Simulation summary

r2SCAN+rVV10 run on MnRhBi3 (Cmmm) finished: zz component of the Rh electric-field-gradient tensor in its principal axis system = 4.97 ×10²¹ V/m², ηQ(Rh) = 0.72
DFT (r2SCAN) run on Ca3Mg7Cu4 (C2/m) finished: energy width ΔE of the hyperbolic window = 0.00 eV, mean interband ε″ (800–2500 nm) = 49